First-principles data

According to r²SCAN, Ti2ZnC (R-3m, No. 166) has a quadrupole coupling size (Zn) of 25.2 MHz, a highest NQR line (Zn) of 7.56 MHz, a field gradient Vzz (C) of 0.19 ×10²¹ V/m² and a field gradient's asymmetry (C) of 0.00.